Computed values

With r²SCAN, we obtain for L10 FePd [P4/mmm] a permittivity at 633 nm (ε1) of -8.4 and a permittivity at 633 nm (ε2) of 22.

Calculations on Hf₃Ir₂In₃ intermetallic [P6̄2m, No. 189] with r²SCAN yield a permittivity at 633 nm (ε1) of 2.7 and a permittivity at 633 nm (ε2) of 27.

Calculations on NiCuSn₂ intermetallic [P3̄m1, No. 164] with r²SCAN yield a permittivity at 633 nm (ε1) of -5.2 and a permittivity at 633 nm (ε2) of 22.

Calculations on Sr₂RuGa₃ intermetallic [P6₃/mmc, No. 194] with r²SCAN yield a permittivity at 633 nm (ε1) of 1.8 and a permittivity at 633 nm (ε2) of 23.

Calculations on the hafnium nickel silicide Hf₂NiSi₂ [C2/m, No. 12] with r²SCAN yield a permittivity at 633 nm (ε1) of 5.9 and a permittivity at 633 nm (ε2) of 21.

Calculations on MgHfPt₂ intermetallic [P4/mmm, No. 123] with r²SCAN yield a permittivity at 633 nm (ε1) of -5.2 and a permittivity at 633 nm (ε2) of 10.

Calculations on Nb₆Mo intermetallic [C2/m, No. 12] with r²SCAN yield a permittivity at 633 nm (ε1) of -3.7 and a permittivity at 633 nm (ε2) of 24.

Calculations on Mg₆NiAu₅ intermetallic [Cmmm, No. 65] with r²SCAN yield a permittivity at 633 nm (ε1) of -24 and a permittivity at 633 nm (ε2) of 20.

With r²SCAN, we obtain for Y₂Pt₄AgGa₃ intermetallic [P4̄m2, No. 115] a permittivity at 633 nm (ε1) of -6.0 and a permittivity at 633 nm (ε2) of 13.

Calculations on Mg2IrIn [I-4m2] with r²SCAN yield a permittivity at 633 nm (ε1) of 8.4 and a permittivity at 633 nm (ε2) of 17.

Calculations on TiRh₂Ir intermetallic [P4/mmm, No. 123] with r²SCAN yield a permittivity at 633 nm (ε1) of 8.9 and a permittivity at 633 nm (ε2) of 45.

With r²SCAN, we obtain for Ti₃ZrSb₂As₂ [P3m1, No. 156] a permittivity at 633 nm (ε1) of 4.6 and a permittivity at 633 nm (ε2) of 19.